Computed values

CaPdLiZn [R3m] by vdW-DF → volume of the unit cell (hexagonal axes) 255.1 Å³, number of formula units Z 3, volume per atom 21.26 Å³
barium monoferrite [P21] by r2SCAN+U → volume of the unit cell 455.3 Å³, number of formula units Z 4, volume per atom 16.26 Å³
EuAgIn [Imm2] by DFT-r2SCAN → volume of the unit cell 313.7 Å³, number of formula units Z 4
Ag3Ga [P63/mmc] by DFT-r2SCAN → volume of the unit cell 135.2 Å³, number of atoms in the cell 8, volume per atom 16.90 Å³
TiNiPd2 [P4/mmm] by DFT-HSE06 → volume of the unit cell (4 atoms) 54.43 Å³
Ba8Ta14WTcO48 [P312] by DFT-r2SCAN → volume of the unit cell (72 atoms) 1125 Å³
WMo3Te8 [Imm2] by rev-vdW-DF2 → volume of the unit cell (24 atoms) 609.0 Å³
WBO3 [R-3c] by DFT-HSE06 → volume of the unit cell (hexagonal axes) 300.3 Å³, number of atoms in the cell 30, volume per atom 10.01 Å³
Ba2CuScO3Te [P4/nmm] by r2SCAN+rVV10 → volume of the unit cell (Z = 2) 301.3 Å³
Zr3C2N [Immm] by DFT-r2SCAN → volume of the unit cell (12 atoms) 152.9 Å³, volume per atom 12.74 Å³
MgPt3O4 [Cmmm] by DFT-r2SCAN → volume of the unit cell (16 atoms) 202.9 Å³
niobium(IV) iodide [Cc] by DFT-r2SCAN → volume of the unit cell (40 atoms) 1518 Å³
Fr4CmO4 [C2/m] by r2SCAN+rVV10 → volume of the unit cell (18 atoms) 464.9 Å³, volume per atom 25.83 Å³
BaTe2F10 [C2/c] by r2SCAN+rVV10 → volume of the unit cell (Z = 4) 766.0 Å³
Yb3Ag2HgGe3 [Amm2] by MACE-MPA-0 (machine-learned potential) → volume of the unit cell 395.2 Å³, number of atoms in the cell 18, volume per atom 21.96 Å³
Hf2Co3Si4 [P21/c] by MACE-MPA-0 (machine-learned potential) → volume of the unit cell (Z = 2) 237.9 Å³, volume per atom 13.22 Å³
Be4ZnSe5 [R3m] by DFT-PBEsol → volume of the unit cell (hexagonal axes, Z = 3) 540.0 Å³
GeSi3 [Imm2] by GFN1-xTB (tight binding) → volume of the unit cell 360.9 Å³, number of formula units Z 4, volume per atom 22.56 Å³
cobalt metal [R-3m] by DFT-PBEsol → volume of the unit cell (hexagonal axes) 93.57 Å³, number of atoms in the cell 9
Cu2NiAl [F-43m] by PET-OMat-S (machine-learned potential) → volume of the unit cell (Z = 4) 191.3 Å³
Cu2CoSiO5 [P21] by r2SCAN+U → volume of the unit cell (Z = 4) 397.4 Å³
NiPtAg2Cu4 [P4/mmm] by PET-OMat-S (machine-learned potential) → volume of the unit cell (16 atoms) 217.4 Å³, volume per atom 13.58 Å³
Ba3Rh2In4 [C2/m] by DFT-r2SCAN → volume of the unit cell (18 atoms) 536.6 Å³
K3Ag3Sb2 [R-3m] by r2SCAN+D3(BJ) → volume of the unit cell (hexagonal axes, 24 atoms) 719.7 Å³
Pr2Pd3Ge5 [Ibam] by DFT-r2SCAN → volume of the unit cell (40 atoms) 769.6 Å³
gallium bismide [R-3m] by DFT-PBEsol → volume of the unit cell (hexagonal axes, 6 atoms) 152.7 Å³
BaCuSnGe2 [I4mm] by DFT-r2SCAN → volume of the unit cell (Z = 2) 232.4 Å³
HfTa2SiC4 [P3m1] by PET-OMAD-S (machine-learned potential) → volume of the unit cell (Z = 1) 107.7 Å³, volume per atom 13.46 Å³
Ni2FeTe6 [C2/m] by r2SCAN+rVV10 → volume of the unit cell 414.7 Å³, number of atoms in the cell 18, volume per atom 23.04 Å³
Sr3As2P [P-62m] by DFT-HSE06 → volume of the unit cell (12 atoms) 359.8 Å³, volume per atom 29.98 Å³
MgHgSe2 [R-3m] by r2SCAN+rVV10 → volume of the unit cell (hexagonal axes) 331.0 Å³, number of formula units Z 3
alpha-Sr2CrO4 [I4/mmm] by DFT-PBE → volume of the unit cell 184.2 Å³, number of formula units Z 2